{"formula": "Os1 Si1 Sr1", "sg": "P4/nmm", "xc": "r2SCAN+rVV10", "unit cell volume [Å³]": 138.8, "number of formula units Z": 2, "volume per atom [Å³]": 23.13}
{"formula": "Ag1 Au1 Ba2 O4", "sg": "C2/m", "xc": "SevenNet-l3i5 (machine-learned potential)", "unit cell volume [Å³]": 302.0, "number of formula units Z": 2}
{"formula": "P1 Ti1", "sg": "P63/mmc", "xc": "PBEsol", "unit cell volume [Å³]": 120.3, "number of formula units Z": 4}
{"formula": "Al2 As5 In4 Sb1", "sg": "Cm", "xc": "r²SCAN", "unit cell volume (Z = 2) [Å³]": 660.3, "volume per atom [Å³]": 27.51}